First-principles data

Pt2PdCo3 (P3m1) / PBEsol / transverse speed of sound in a polycrystal: 2.736 km/s / elastic Debye temperature: 387.4 K
W2Cu (Fmmm) / PBEsol / transverse speed of sound in a polycrystal: 2.325 km/s / elastic Debye temperature: 319.4 K
Sr2BiSbO6 (R-3, #148) / PBEsol / transverse speed of sound in a polycrystal: 2.478 km/s / elastic Debye temperature: 338.5 K
PtNi3 (I4/mmm, #139) / PBEsol / transverse speed of sound in a polycrystal: 2.805 km/s / elastic Debye temperature: 411.9 K
Cu2TlAlSe2S2 (P1) / SevenNet-l3i5 (machine-learned potential) / transverse speed of sound in a polycrystal: 1.905 km/s / elastic Debye temperature: 226.5 K
AgPbAsO4 (P-1, #2) / PBEsol / transverse speed of sound in a polycrystal: 1.640 km/s / elastic Debye temperature: 219.8 K